[r2SCAN] orthorhombic YMgGaS4 (Imma): max. phonon frequency = 394 cm-1, highest LO phonon frequency at Γ = 394 cm-1, mean phonon frequency = 211 cm-1, Debye temperature ΘD based on the mean phonon frequency ⟨ω⟩ = 405 K, width of the widest forbidden frequency range between phonon bands = 0 cm-1, zero-point energy (ZPE) = 39.3 meV atom⁻¹